Computed values

r2SCAN+rVV10 predicts that C16H12Ca3N2O16 (space group No. 2) has a formation energy relative to the convex hull of 135 meV/atom, a cohesive energy (E_coh) of 5.44 eV atom⁻¹ and a mass density of 1.94 g/cm^3. r²SCAN gives MnCr2GeS6 (space group No. 146) a bulk modulus B0 of 92 GPa. r2SCAN+rVV10 predicts that glassy zirconium tantalum oxide (Zr0.58Ta0.42O2.21) (remark: a learned potential made the glass) has a ρ of 6.613 g/cm^3, a Young's modulus (Y) of 117.801 GPa, a mean number of nearest neighbours around a cation of 6.237, an average bond length d_avg of 2.074 Å and an E_form of -3.372 eV atom⁻¹. r2SCAN + spin-orbit coupling predicts that FeIr5 (space group No. 10) has a MAE density of 3.60 MJ/m³ and a MAE of 1.9 meV per magnetic atom. HSE06 + spin-orbit coupling predicts that CaSn4Te5 (space group No. 71) has an intrinsic σ/τ along c at room temperature of 0.00017 ×10¹⁸ per Ω m s, an intrinsic σ/τ along c at 600 K of 0.027 ×10¹⁸ per Ω m s and an intrinsic σ/τ along c at 900 K of 0.21 ×10¹⁸ per Ω m s. strained cells' levels (r2SCAN, without spin-orbit coupling) gives Na5InS4 (space group No. 11) a conduction-band deformation potential of 1.2 eV. r²SCAN predicts that the (010) Ti5Sb surface (space group No. 12) has a γ_surf of 1.53 J m⁻². r2SCAN with HSE06 band edges predicts that Sr_Zr in NZP-type SrZr4(PO4)6 (Wyckoff 6c, x = 0, y = 0, z = 0.15) (remark: further charges may be stable) has an unpaired electron number in the q = -1 state of 1 and an unpaired electron number in the q = -2 state of 0.00. r²SCAN predicts that As substituting for Ge (9-fold site) in Sc3Pd2Ge4 (space group C2/m) (1 in 12) has a ΔE_sub of -0.40 eV. r2SCAN with HSE06 band edges gives interstitial H in BaPd(SO4)2 (space group C2/m) an unpaired electron number in the q = +1 state of 0.00, an unpaired electron number in the q = 0 state of 1 and an unpaired electron number in the q = -1 state of 0.00. r2SCAN+rVV10 gives LaSbOTe2 (space group P4/nmm) a Re εr at 633 nm wavelength of -1.1 and an ε″(633 nm) of 7.7. HSE predicts that α-CaAlF5 (space group No. 15) has a calculated minimum direct band gap of 9.63 eV.